First-principles data

Hf2W4Al3C3 (C2/c) was studied in DFT (r2SCAN), where its Hf-site Vzz equals 5.88 ×10²¹ V/m², its (Vxx − Vyy)/Vzz at the Hf site equals 0.71, its absolute value of eQV_zz/h at the hafnium nucleus equals 479 MHz and its highest nuclear quadrupole resonance frequency of hafnium equals 97.3 MHz.